Simulation summary

| crystal | symmetry | method | result |
|---|---|---|---|
| monoclinic Nb₅W | C2/m | PBEsol | cell volume 205.7 Å³; number of formula units Z 2; volume per atom 17.14 Å³ |
| hexagonal KBeAs | P-6m2 | PET-MAD-S 1.6+D3(BJ) (machine-learned potential) | cell volume (Z = 1) 66.42 Å³ |
| Au4InGa2 | R-3m | PBEsol | cell volume (hexagonal axes) 419.8 Å³; number of atoms in the cell 21 |
| LaZn2Al2 | P4/mmm | HSE06 | cell volume 100.4 Å³; number of atoms in the cell 5 |
| tetragonal La₂BiTe | I4₁/amd | PBEsol | cell volume (Z = 4) 543.4 Å³ |
| orthorhombic AlBS₃ | Cmc2₁ | r2SCAN | cell volume (Z = 4) 407.6 Å³ |
| tetragonal PbCd₄Se₅ | I-4 | PBEsol | cell volume (Z = 2) 600.3 Å³ |
| Pt4Se3S | Pm-3m | GFN1-xTB (tight binding) | cell volume 146.2 Å³; number of formula units Z 1 |